{"formula": "O1-NiO2", "sg": "P-3m1", "case": "interstitial H, in equilibrium with the phases into which the crystal would decompose", "xc": "r2SCAN+rVV10 with HSE06 band edges", "remark": "further charges may be stable", "formation energy with Fermi level at valence band top (charge +1) [eV]": -1.29, "formation energy with Fermi level at valence band top (charge 0) [eV]": 0.80}
{"formula": "SbAsSe3", "sg": "Pnma", "case": "As vacancy, in the growth that favours it most", "xc": "r2SCAN+rVV10 with HSE06 band edges", "formation energy with Fermi level at valence band top (charge +1) [eV]": 0.56, "formation energy with Fermi level at valence band top (charge 0) [eV]": 1.35, "formation energy with Fermi level at valence band top (charge -1) [eV]": 1.53, "formation energy with Fermi level at valence band top (charge -2) [eV]": 2.08, "formation energy with Fermi level at valence band top (charge -3) [eV]": 2.15}
{"formula": "trigonal YF₃", "sg": "P3̄c1", "case": "F monovacancy (V_F), 12g site at (0.07, 0.37, 0.92), under growth conditions most favorable to the defect", "xc": "r2SCAN with HSE06 band edges", "remark": "further charges may be stable", "formation energy with Fermi level at valence band top (charge +1) [eV]": -6.99, "formation energy with Fermi level at valence band top (charge 0) [eV]": 0.81, "formation energy with Fermi level at valence band top (charge -1) [eV]": 8.77}
{"formula": "CdGeP₂ chalcopyrite", "case": "Ge monovacancy (V_Ge), defect formation energy minimized over growth conditions", "xc": "r2SCAN with HSE06 band edges", "remark": "further charges may be stable", "formation energy with Fermi level at valence band top (charge -3) [eV]": 6.53, "formation energy with Fermi level at valence band top (charge -4) [eV]": 8.14}
{"formula": "BiSb3Te6", "sg": "R-3m", "case": "Sb vacancy, in the growth that favours it most", "xc": "r2SCAN+rVV10 with HSE06 band edges", "formation energy with Fermi level at valence band top (charge +1) [eV]": 1.23, "formation energy with Fermi level at valence band top (charge 0) [eV]": 0.93, "formation energy with Fermi level at valence band top (charge -1) [eV]": 0.93, "formation energy with Fermi level at valence band top (charge -2) [eV]": 0.94, "formation energy with Fermi level at valence band top (charge -3) [eV]": 0.94}
{"formula": "Mg2Cd3TeS4", "sg": "I-4m2", "case": "In on Cd's site, site 4e at 0 0 0.19, in the growth that favours it most", "xc": "r2SCAN+rVV10 with HSE06 band edges", "remark": "further charges may be stable", "formation energy with Fermi level at valence band top (charge +1) [eV]": -0.80, "formation energy with Fermi level at valence band top (charge -1) [eV]": 2.62}
{"formula": "Bi2In4S9", "sg": "P-3c1", "case": "N on S's site, site 12g at 0.03 0.38 0.92, in the growth that favours it most", "xc": "r2SCAN with HSE06 band edges", "remark": "further charges may be stable", "formation energy with Fermi level at valence band top (charge +3) [eV]": 1.48, "formation energy with Fermi level at valence band top (charge +2) [eV]": 1.59, "formation energy with Fermi level at valence band top (charge +1) [eV]": 2.20, "formation energy with Fermi level at valence band top (charge -1) [eV]": 3.71}
{"formula": "hexagonal BaGa(BO₃)F₂", "sg": "P6₃/m", "case": "B monovacancy (V_B), defect formation energy minimized over growth conditions", "xc": "r2SCAN with HSE06 band edges", "remark": "further charges may be stable", "formation energy with Fermi level at valence band top (charge +3) [eV]": 0.57, "formation energy with Fermi level at valence band top (charge +2) [eV]": 0.48, "formation energy with Fermi level at valence band top (charge +1) [eV]": 2.25, "formation energy with Fermi level at valence band top (charge 0) [eV]": 5.30, "formation energy with Fermi level at valence band top (charge -1) [eV]": 8.17, "formation energy with Fermi level at valence band top (charge -2) [eV]": 12.36}
{"formula": "rhombohedral InTe", "sg": "R3̄m", "case": "substitutional N impurity at the Te site (N_Te), defect formation energy minimized over growth conditions", "xc": "r2SCAN+rVV10 with HSE06 band edges", "formation energy with Fermi level at valence band top (charge 0) [eV]": 2.64, "formation energy with Fermi level at valence band top (charge -1) [eV]": 2.74}
{"formula": "SrCa2Te3", "sg": "Immm", "case": "Ni on Ca's site, in the growth that favours it most", "xc": "r2SCAN+rVV10 with HSE06 band edges", "formation energy with Fermi level at valence band top (charge +3) [eV]": 2.55, "formation energy with Fermi level at valence band top (charge +2) [eV]": 1.93, "formation energy with Fermi level at valence band top (charge +1) [eV]": 1.76, "formation energy with Fermi level at valence band top (charge 0) [eV]": 1.76, "formation energy with Fermi level at valence band top (charge -1) [eV]": 2.85, "formation energy with Fermi level at valence band top (charge -2) [eV]": 5.01}
{"formula": "orthorhombic Si₂Se", "sg": "Cmcm", "case": "substitutional Sb impurity at the Se site (Sb_Se), defect formation energy minimized over growth conditions", "xc": "r2SCAN+rVV10 with HSE06 band edges", "remark": "further charges may be stable", "formation energy with Fermi level at valence band top (charge +1) [eV]": 1.05, "formation energy with Fermi level at valence band top (charge 0) [eV]": 0.80}
{"formula": "orthorhombic Ba₂TiS₄", "sg": "Pnma", "case": "substitutional Al impurity at the Ti site (Al_Ti), defect formation energy minimized over growth conditions", "xc": "r2SCAN+rVV10 with HSE06 band edges", "remark": "further charges may be stable", "formation energy with Fermi level at valence band top (charge +1) [eV]": -0.10, "formation energy with Fermi level at valence band top (charge -1) [eV]": 1.50}
{"formula": "orthorhombic NaP", "sg": "P2₁2₁2₁", "case": "substitutional C impurity at the P site (C_P), 4a site, fractional coordinates 0.11, 0.56, 0.53, growth limit where the defect forms most readily", "xc": "r2SCAN with HSE06 band edges", "formation energy with Fermi level at valence band top (charge +3) [eV]": 2.72, "formation energy with Fermi level at valence band top (charge +2) [eV]": 2.31, "formation energy with Fermi level at valence band top (charge +1) [eV]": 2.17, "formation energy with Fermi level at valence band top (charge 0) [eV]": 2.62, "formation energy with Fermi level at valence band top (charge -1) [eV]": 3.52}
{"formula": "monoclinic BaSn₂O₃", "sg": "C2/c", "case": "O monovacancy (V_O), 4e site at (0, 0.63, 0.25), most favorable growth conditions for the defect", "xc": "r2SCAN with HSE06 band edges", "remark": "further charges may be stable", "formation energy with Fermi level at valence band top (charge +2) [eV]": -0.03, "formation energy with Fermi level at valence band top (charge +1) [eV]": 0.15, "formation energy with Fermi level at valence band top (charge 0) [eV]": 0.72}
{"formula": "triclinic Lu₂Ge₂O₇", "sg": "P1̄", "case": "Ge self-interstitial (Geᵢ), defect formation energy minimized over growth conditions", "xc": "r2SCAN with HSE06 band edges", "formation energy with Fermi level at valence band top (charge +4) [eV]": -7.36, "formation energy with Fermi level at valence band top (charge +3) [eV]": -4.16, "formation energy with Fermi level at valence band top (charge +2) [eV]": -2.51, "formation energy with Fermi level at valence band top (charge +1) [eV]": 1.14, "formation energy with Fermi level at valence band top (charge 0) [eV]": 4.27, "formation energy with Fermi level at valence band top (charge -1) [eV]": 8.96}
{"formula": "rhombohedral AgTaO₃", "sg": "R3̄c", "case": "Ta self-interstitial (Taᵢ), chemical potentials set by the host's decomposition products", "xc": "r2SCAN with HSE06 band edges", "formation energy with Fermi level at valence band top (charge +3) [eV]": 4.09, "formation energy with Fermi level at valence band top (charge +1) [eV]": 10.36}